CdCoO3 [Pnma] by r²SCAN -> enthalpy of formation -1.04 eV per atom
SrGe2 [P-3m1] by HSE -> enthalpy of formation -0.51 eV per atom
TiReP [No. 46] by r²SCAN -> enthalpy of formation -0.91 eV per atom
Ta2VB4C [No. 194] by r²SCAN -> enthalpy of formation -0.72 eV per atom
Be2BPO6 [No. 4] by r²SCAN -> enthalpy of formation -2.58 eV per atom
La2AsO4(N3) [No. 12] by r2SCAN+rVV10 -> enthalpy of formation -2.06 eV per atom
NASICON-type RbTi2(PO4)3 by r²SCAN -> enthalpy of formation -2.79 eV per atom
CrTi2O5 [No. 51] by r2SCAN+U -> enthalpy of formation -2.88 eV per atom